With r2SCAN, we obtain for a (100)-oriented surface of YCoGa3Ge [#63] (spin polarisation off) a workfunction of 4.2 eV.
Calculations on a (001)-oriented surface of Mg4VO5 [#87] with HSE06, as a correction to r²SCAN+rVV10 yield a surface ionisation potential at the HSE06 level of 2.79 eV and an E_vac − E_C (HSE06) of -0.54 eV.
With r²SCAN+rVV10, we obtain for Ta9NbSeS3 [#99] an elastic tensor component C11 of 265 GPa, an elastic tensor component C12 of 139 GPa, an elastic tensor component C13 of 45.6 GPa, an elastic tensor component C33 of 113 GPa, an elastic tensor component C44 of 37.0 GPa and an elastic tensor component C66 of 113 GPa.
With r²SCAN+rVV10 with HSE06 band edges, we obtain for the cubic InP(110)/orthorhombic GdAlO3(100) interface (remark: 4f levels left out) an E_v(film) - E_v(substrate) of 2.75 eV and an E_c(film) - E_c(substrate) of -2.70 eV.
With r²SCAN+U, we obtain for Li2NiO2 [P-3m1] a mean Bader charge on lithium atoms of 0.87 e, a mean Bader charge on nickel atoms of 1.23 e and a mean Bader charge on oxygen atoms of -1.48 e.
With r2SCAN, we obtain for NaMgBeF5 [C2/c] an avg. Bader vol. (Na) of 8.6 Å^3, an avg. Bader vol. (Mg) of 4.4 Å^3, an avg. Bader vol. (Be) of 1.3 Å^3 and an avg. Bader vol. (F) of 15.0 Å^3.
With r2SCAN, we obtain for Ba3WO6 (tribarium tungstate) [#1] a mean Bader charge on barium atoms of 1.58 e, a mean Bader charge on tungsten atoms of 3.11 e and a mean Bader charge on oxygen atoms of -1.31 e.
Calculations on ZnAl2GeN4 [#31] with r2SCAN (remark: without LO-TO splitting) yield a highest optical phonon frequency at Γ of 787 cm^-1.